With r2SCAN with HSE06's shift, we obtain for amorphous Ge23In9Sb5Se63 (remark: a learned potential made the glass) a n(1550 nm) of 2.682. Calculations on a-S₆₀As₂₆Ge₁₄ with r2SCAN with HSE06's shift (remark: a learned potential made the glass) yield a n(1550 nm) of 2.301. Calculations on a-Ge₄₀Se₃₃Si₂₇ with r2SCAN with HSE06's shift (remark: a learned potential made the glass) yield a n(1550 nm) of 3.589. With r2SCAN with HSE06's shift, we obtain for amorphous In17Sn9Se74 (remark: a learned potential made the glass) a n(1550 nm) of 3.036. With r2SCAN with HSE06's shift, we obtain for a-Te₅₄Ge₂₇In₁₉ (remark: a learned potential made the glass) a n(1550 nm) of 4.301. Calculations on a-Se₆₅As₁₈In₉Ge₈ with r2SCAN with HSE06's shift (remark: a learned potential made the glass) yield a n(1550 nm) of 2.744. Calculations on a-Se₃₇Ge₃₀Te₁₈Sb₁₅ with r2SCAN with HSE06's shift (remark: a learned potential made the glass) yield a n(1550 nm) of 3.653. With r2SCAN with HSE06's shift, we obtain for a-Sb₄₀Se₃₂Te₂₈ (remark: a learned potential made the glass) a n(1550 nm) of 4.103. With r2SCAN with HSE06's shift, we obtain for a-Te₄₁S₃₆Ge₂₃ (remark: a learned potential made the glass) a n(1550 nm) of 3.224. With r2SCAN with HSE06's shift, we obtain for a-Te₅₆As₂₃Ge₂₁ (remark: a learned potential made the glass) a n(1550 nm) of 4.390. Calculations on a-Te₈₉Si₁₁ with r2SCAN with HSE06's shift (remark: a learned potential made the glass) yield a n(1550 nm) of 4.398. Calculations on a-Se₅₀Sb₂₄Ga₁₉S₇ with r2SCAN with HSE06's shift (remark: a learned potential made the glass) yield a n(1550 nm) of 3.092.